First-principles data

HSE06 gives a S_P center in cadmium diphosphide (I4_122, No. 98) a (+1/0) charge transition level above the VBM of 1.35 eV and a (+1/0) charge transition level below the CBM of 0.02 eV.
r2SCAN gives Zn4SrSi3 (P4/mmm, No. 123) a free-carrier plasma frequency of 3.71 eV, an RMS Fermi velocity of 6.46 ×10⁵ m/s, a bulk resistivity × electron mean free path of 25.7 ×10⁻¹⁶ Ω m², a minimum plasma frequency of 3.46 eV, a Drude plasma energy (maximum over directions) of 3.83 eV and a figure of merit ρλ along the optimal transport axis of 25.3 ×10⁻¹⁶ Ω m².
SCAN gives Al3Ru4Nb (Pmmm, No. 47) a ΔH_f of -0.76 eV atom⁻¹.
r²SCAN+rVV10 gives AuS2O6F2 (P-1, No. 2) an absolute local spin moment on Au including SOC of 0.53 μB.
PBEsol predicts that ScY3C2Te2 (P3m1, No. 156) has a volume per atom of 20.6 Å³ per atom.
HSE06 predicts that Al2BaSiSe6 (P1, No. 1) (+2.4% equibiaxial strain in (010)) has an a of 6.626 Å, a lattice parameter b of 6.506 Å, a lattice constant c of 6.899 Å, a ρ_calc of 4.122 g/cm^3, an average nearest-neighbor distance of 2.438 Å and a shortest center-to-vertex distance in the Ba coordination polyhedron of 3.486 Å.
r²SCAN+rVV10 gives SnLa2P (Cmcm, No. 63) a Sn 5p-band center vs. E_F (occupied states) of -2.11 eV, an occupation n_3p per P atom of 3.8 and a P 3p-band center vs. E_F (occupied states) of -2.23 eV.
r2SCAN gives Hg7MgSSe7 (P3m1, No. 156) (in the MgCd7SSe7 lattice) an average nearest-neighbor distance of 2.619 Å and a mean distance between the mercury site and the 4 closest atoms of 2.642 Å.
r²SCAN+U gives PuK2Br2Cl4 (C2/m, No. 12) a hull distance of 20 meV/atom and a ρ_calc of 3.51 g/cm^3.
r²SCAN+rVV10 gives Y8CS3 (R-3m, No. 166) a magnetization M of 0.00 Bohr magnetons per atom.
r2SCAN predicts that a (100)-oriented surface of CuLaBaS3 (Pnma, No. 62) (outermost layer S, subsurface S (out of LaS), La (out of LaS) and Cu) has an E_surf of 0.80 J m⁻².
r²SCAN+rVV10 gives Rb4NaPa3Se8 (R-3m) a ΔH_f of -1.59 eV atom⁻¹.